Computed values

Formula, Space group, Theory, Result
Ge₃Pb₂Si, P3m1, DFT-r2SCAN, volume of the unit cell 168.8 Å³; number of formula units Z 1; volume per atom 28.14 Å³
anticotunnite sodium monosulfide, -, DFT-PBE, volume of the unit cell 260.4 Å³; number of atoms in the cell 12
CrCsP₂S₃Se₄, C2, r2SCAN+rVV10, volume of the unit cell (22 atoms) 584.5 Å³; volume per atom 26.57 Å³
RbKMnFe4O9, P-1, r2SCAN+U, volume of the unit cell 425.0 Å³; number of formula units Z 2
Y2MnRu2, Immm, DFT-PBEsol, volume of the unit cell (10 atoms) 190.2 Å³
Ba₃K, Fm3̄m, PET-OMAD-S (machine-learned potential), volume of the unit cell 981.6 Å³; number of formula units Z 4
TiWAl6, P4/mmm, DFT (LDA), volume of the unit cell 118.2 Å³; number of formula units Z 1; volume per atom 14.77 Å³
C₂₀H₁₀N₄S₂, P1̄, r2SCAN+D3(BJ), volume of the unit cell 396.8 Å³; number of formula units Z 1
B₂O₆PtSr, R3̄, PET-MAD-S 1.6 (machine-learned potential), volume of the unit cell (hexagonal axes) 347.0 Å³; number of formula units Z 3
PdRaSi, P2₁/c, DFT-r2SCAN, volume of the unit cell 328.8 Å³; number of formula units Z 4
Al7Sb2Te8, C2, r2SCAN+rVV10, volume of the unit cell 2211 Å³; number of formula units Z 4
In₃₆Se₁₈TcTe₁₇, P3m1, r2SCAN+rVV10, volume of the unit cell (72 atoms) 2283 Å³; volume per atom 31.71 Å³
B₄CGeV₄, R3m, DFT-r2SCAN, volume of the unit cell (hexagonal axes) 279.6 Å³; number of atoms in the cell 30
BeGeAs2, I-42d, r2SCAN+rVV10, volume of the unit cell 313.4 Å³; number of formula units Z 4; volume per atom 19.59 Å³
alpha-germanium(II) selenide, -, rev-vdW-DF2, volume of the unit cell 189.1 Å³; number of formula units Z 4
MoZn₁₃, C2/m, DFT-r2SCAN, volume of the unit cell 419.7 Å³; number of atoms in the cell 28